Computed values

With DFT (r2SCAN), we obtain for HfNi4P2 (P42/mnm) a conventional cell volume (14 atoms) of 166.7 Å³ and a volume per atom of 11.91 Å³.
Calculations on BiSbTe3 (R3m, No. 160) with SevenNet-0+D3(BJ) (machine-learned potential) yield a unit-cell volume (hexagonal axes) of 486.6 Å³, a number of atoms in the cell of 15 and a volume per atom of 32.44 Å³.
With PET-MAD-S 1.6 (machine-learned potential), we obtain for Sc5InN6 (Cmmm, No. 65) a cell volume (24 atoms) of 276.4 Å³ and a volume per atom of 11.51 Å³.
With r²SCAN+rVV10, we obtain for CuZn (Fd-3m) a cell volume V of 198.2 Å³ and a number of formula units Z of 8.
With PBE+D3(BJ), we obtain for AlB5N6 (Amm2, No. 38) a cell volume of 235.9 Å³ and a number of atoms in the cell of 24.
With DFT (r2SCAN), we obtain for V3RuRh6 (P21/m, No. 11) a conventional cell volume of 269.8 Å³ and a number of atoms in the cell of 20.
Calculations on LaRuSi3 (I4mm) with DFT-PBEsol yield a conventional cell volume of 177.0 Å³, a number of atoms in the cell of 10 and a volume per atom of 17.70 Å³.
With hybrid DFT (HSE06), we obtain for TaCo (Pm-3m, No. 221) (remark: not the ground state) a unit cell volume (2 atoms) of 29.39 Å³ and a volume per atom of 14.69 Å³.
Calculations on TiPdAs (P-62m, No. 189) with r²SCAN+rVV10 yield a volume of the conventional unit cell of 140.8 Å³ and a number of formula units Z of 3.
With DFT (LDA), we obtain for Co3PtSi8 (Pmmm, No. 47) a unit cell volume (Z = 1) of 157.1 Å³.
With DFT (r2SCAN), we obtain for RbNaDy2O4 (R-3m, No. 166) a unit cell volume (hexagonal axes) of 368.9 Å³ and a number of formula units Z of 3.
Calculations on LiMgSeI (R3m) with hybrid DFT (HSE06) yield a conventional cell volume (hexagonal axes) of 345.3 Å³ and a number of atoms in the cell of 12.
With r²SCAN+rVV10, we obtain for Sn2Ge2Sb5 (P6/mmm, No. 191) a volume of the conventional unit cell of 235.0 Å³, a number of atoms in the cell of 9 and a volume per atom of 26.11 Å³.
Calculations on C14H12F4Br2N2 (P21/c, No. 14) with HSE06+D3 (remark: doubtful: two programs disagree under rVV10) yield a unit cell volume of 766.8 Å³ and a number of atoms in the cell of 68.
With PET-MAD-S 1.6 (machine-learned potential), we obtain for Hg3Cd5S7Se (P3m1, No. 156) a cell volume V of 417.1 Å³ and a number of formula units Z of 1.
With DFT (r2SCAN), we obtain for Ti4Pd3Cu2 (C2/m, No. 12) a unit cell volume of 266.4 Å³ and a number of atoms in the cell of 18.